DFT results

crystal  functional  result
interface between CuZn(110) and Si-ended Mo₃Si(110) (A15 structure)  r2SCAN+rVV10  work of separation 2.67 J m⁻²; effective work of adhesion min(W_sep, 2γ_metal) 2.67 J m⁻²; Young's contact angle 49 degrees; interface spacing 1.84 angstrom
LaMg₃(110) (Fm3̄m) on a PdHg(101) (P4/mmm) substrate  r2SCAN+rVV10  work of separation 2.27 J m⁻²; minimum interfacial distance 2.54 angstrom; work function difference (film minus the substrate) -1.13 eV
AlP(110) (F4̄3m) on a BaZrO₃(100) (Pm3̄m) substrate  r2SCAN+rVV10  work of separation 0.904 J m⁻²; minimum interfacial distance 1.76 angstrom; interfacial dipole 1.48 eV
Pd₃Te₂(110) (Cmcm) on a CuTe(001) (Pmmn) substrate  r2SCAN+rVV10  work of separation 0.55 J m⁻²; minimum interfacial distance 2.77 angstrom; work function difference (film minus the substrate) 0.21 eV